First-principles data

compound  space group  system  method  remark  result
Br1 H1 I1 La1  R3m, rhombohedral  at p = 2 GPa  SevenNet-l3i5+D3(BJ) (machine-learned potential)  -  minimum optical phonon frequency ω<sub>min</sub> at the Γ point (imaginary modes negative) 75.80 cm^-1
Al2 Ga1 In3 P6  C222, orthorhombic  -  MS0  doubtful: it includes the strain energy of another functional's geometry  E<sub>f</sub> -0.45 eV atom⁻¹
Li1 O12 P4 Yb1  C2/c, monoclinic  -  r²SCAN  -  volumetric mass density 3.78 g/cm³
ScInSe3  Cmc21  -  r²SCAN+rVV10 and r²SCAN  -  position of the strongest Raman peak 109 cm^-1; strongest Raman peak area as % of total spectral area 24; absolute Raman scattering efficiency of the strongest line 3600 ×10⁻⁹ per cm per sr; total Raman scattering efficiency S 15000 ×10⁻⁹ per cm per sr; average electronic contribution to the dielectric constant 8.12